Computed values

[DFT-r2SCAN] TaW2N3 (space group R32, rhombohedral): mean linear thermal expansion coefficient at 300 K = 6.424 10⁻⁶/K, mean Grüneisen parameter at 300 K = 2.292, heat capacity at constant pressure at 300 K = 123.18 J/(mol K), entropy at 298.15 K = 129.36 J/(mol K)
[DFT-r2SCAN] Ca3YNi8 (space group R3m): energy above hull = 22 meV/atom, cohesive energy = 4.15 eV/atom, states at Fermi level = 0.94 per eV per atom, unenhanced Sommerfeld coefficient = 26.6 mJ/(mol K²), density = 6.24 g/cm³
[DFT-r2SCAN] Mg6RhPd (space group I4/mmm, tetragonal): energy above hull = 36 meV/atom, cohesive energy = 2.82 eV/atom, states at Fermi level = 0.34 per eV per atom, unenhanced Sommerfeld coefficient = 6.40 mJ/(mol K²), density = 3.95 g/cm³
[DFT-r2SCAN] Zr5CoBi3 (space group P63/mcm, hexagonal): energy above hull = 0.0 meV/atom, cohesive energy = 4.90 eV/atom, states at Fermi level = 0.64 per eV per atom, unenhanced Sommerfeld coefficient = 13.68 mJ/(mol K²), density = 9.61 g/cm³, formation energy with spin-orbit coupling = -0.417 eV/atom
[DFT-r2SCAN] Ca2PdPt4Si3 (space group P-4m2, tetragonal): energy above hull = 93 meV/atom, cohesive energy = 5.41 eV/atom, states at Fermi level = 0.55 per eV per atom, unenhanced Sommerfeld coefficient = 12.9 mJ/(mol K²), density = 9.87 g/cm³, formation energy with spin-orbit coupling = -0.893 eV/atom
[PBEsol+DMFT] Mo2N3 (space group Cm, monoclinic): electronic heat capacity coefficient γ = 0.465 mJ/(mol K²)
[DFT-r2SCAN] Ir2Al9 (space group P21/c, monoclinic): vibrational entropy (50 K) = 19 J/(mol K), vibrational entropy (100 K) = 76 J/(mol K), vibrational entropy (200 K) = 197 J/(mol K), vibrational entropy (298 K) = 289 J/(mol K), vibrational entropy (600 K) = 469 J/(mol K), vibrational entropy (1000 K) = 606 J/(mol K)
[DFT-r2SCAN] InAlPAs (space group R3m, rhombohedral): entropy at 298.15 K = 115.00 J/(mol K)
[r²SCAN+U] Ag3PuF8 (space group C2/m, monoclinic): energy above hull = 20 meV/atom, states at Fermi level = 0.46 per eV per atom, unenhanced Sommerfeld coefficient = 13.1 mJ/(mol K²), density = 6.93 g/cm³, states at Fermi level with spin-orbit coupling = 0.52 per eV per atom
[r²SCAN+rVV10] a-Ge25Te27Se48 (remark: a learned potential made the glass): vibrational entropy at 300 K = 5.17 k_B per atom, zero-point energy = 25.5 meV/atom
[PBEsol+DMFT] YHf2Co3 (space group P4/mmm): electronic heat capacity coefficient γ = 23.424 mJ/(mol K²)
[r²SCAN, harmonic] Hf3GeO8 (space group I-42m, tetragonal): ratio of the lowest phonon gap's upper edge to its lower (1 if there is no gap) by r2SCAN = 1.01, zero-point energy by r2SCAN = 71.9 meV per atom, vibrational entropy at 298 K by r2SCAN = 223 J/(mol K)
[DFT-r2SCAN] Ce2Fe12P7 (space group P-6, hexagonal): energy above hull = 38 meV/atom, cohesive energy = 4.71 eV/atom, states at Fermi level = 0.25 per eV per atom, unenhanced Sommerfeld coefficient = 12.4 mJ/(mol K²), density = 7.40 g/cm³
[DFT-r2SCAN] VCrPd (space group P4/nmm, tetragonal): energy above hull = 66 meV/atom, cohesive energy = 4.19 eV/atom, states at Fermi level = 0.50 per eV per atom, unenhanced Sommerfeld coefficient = 3.57 mJ/(mol K²), density = 8.33 g/cm³
[DFT-r2SCAN] In5Ga4 (space group C2/m, monoclinic): cohesive energy = 2.53 eV/atom, states at Fermi level = 0.39 per eV per atom, unenhanced Sommerfeld coefficient = 8.19 mJ/(mol K²), density = 6.76 g/cm³
[DFT-r2SCAN] Cu2Al (space group Cmcm, orthorhombic): energy above hull = 14 meV/atom, cohesive energy = 4.01 eV/atom, states at Fermi level = 0.23 per eV per atom, unenhanced Sommerfeld coefficient = 1.65 mJ/(mol K²), density = 6.90 g/cm³